Simulation summary

formula, symmetry, system, method, result
monoclinic Ag2PbCl6, C2/c, -, r2SCAN+rVV10, formation energy relative to the convex hull 39 meV atom⁻¹; E_coh 2.76 eV atom⁻¹; DOS(E_F) 0.14 per eV per atom; unenhanced Sommerfeld coefficient γ 2.97 mJ/(mol K²); density 4.61 g/cm³; E_form (SOC) -0.800 eV atom⁻¹
monoclinic Ag2Al2SeS3, C2, -, DFT (r2SCAN), vib. entropy (50 K) 45.6 J/(mol K); vib. entropy (100 K) 103.2 J/(mol K); vib. entropy (200 K) 196.0 J/(mol K); vib. entropy (298 K) 263.2 J/(mol K); vib. entropy (600 K) 393.6 J/(mol K); vib. entropy (1000 K) 493.6 J/(mol K)
monoclinic NbSnS3Se, Pm, -, PBEsol+DMFT, Sommerfeld constant 8.796 mJ/(mol K²)
hexagonal Ti3Co2Ir3, P-62m, uniaxially strained by -3.6% along [0001], PBEsol+DMFT, Sommerfeld constant 23.000 mJ/(mol K²)
tetragonal Sr2Y4Sb3N2, I4/mmm, -, r2SCAN+rVV10, formation energy relative to the convex hull 107 meV atom⁻¹; E_coh 5.02 eV atom⁻¹; DOS(E_F) 0.25 per eV per atom; unenhanced Sommerfeld coefficient γ 6.5 mJ/(mol K²); density 5.38 g/cm³; E_form (SOC) -1.454 eV atom⁻¹
cubic perovskite BaNbO3, -, -, PBEsol+DMFT, Sommerfeld constant 4.435 mJ/(mol K²)
monoclinic InVBr4, C2/m, -, r2SCAN+U+rVV10, formation energy relative to the convex hull 91 meV atom⁻¹; DOS(E_F) 0.08 per eV per atom; unenhanced Sommerfeld coefficient γ 1.14 mJ/(mol K²); density 4.69 g/cm³
Y4Rh4PbSi3, I4mm, -, PBEsol+DMFT, Sommerfeld constant 17.27 mJ/(mol K²)